Formula	Space group	Theory	Result
LaYScAlO6	R3	GGA-PBEsol	unit cell volume (hexagonal axes) 349.0 Å³; number of formula units Z 3
PdP$_4$F$_{12}$	I$\bar{4}$3m	r2SCAN+rVV10	unit cell volume 523.6 Å³; number of formula units Z 2